triclinic C16H13BrO4 [#2] | HSE | calculated band gap 3.50 eV
monoclinic C4H10N2S4 [#14] | sX-LDA | calculated band gap 0.97 eV
tetragonal Sm2MgGe2 (samarium magnesium germanide) [#127] | r²SCAN (remark: 4f levels left out) | calculated band gap 0.00 eV
double perovskite Sr2GdSbO6 | HSE | calculated band gap 5.61 eV
hexagonal intermetallic Nb2Co3Sn [#194], (10-10) surface, 4.3 Å thick film | HSE | calculated band gap 0.00 eV
cubic Ca6ZrO8 (calcium zirconium oxide) [#225] | HSE | calculated band gap 5.78 eV
orthorhombic ordered Hf0.5Ti0.5O2 [#18] | HSE | calculated band gap 4.34 eV [experimental value: Hf0.5Ti0.5O2 (orthorhombic, Pbcn): optical gap = 3.42 eV (film, annealed, indirect allowed transition, XPS Hf:Ti 0.38:0.62, optical absorption)]
rhombohedral Ga2O3 (gallium oxide) [#160], biaxially strained by -1% in the (0001) plane | GLLB-SC | calculated band gap 4.19 eV [experimental value: unstrained Ga2O3 (phase not stated): band gap = 4.6 eV (probably optical gap)]
tetragonal ordered Si0.125Ge0.875 [#115] | B3PW91 | calculated band gap 1.20 eV
trigonal PbCdZnF6 (lead cadmium zinc fluoride) [#163] | HSE | calculated band gap 5.18 eV
ZnB12O14(OH)10 [P21/c] | r2SCANh | calculated band gap 7.52 eV
Bi2O2.625S0.375 [#14], random solid solution | HSE (remark: The cell didn't keep the structure that is given, since its atoms moved up to 1.0 Å from their sites, so its values are those of a distorted form) | calculated band gap 2.55 eV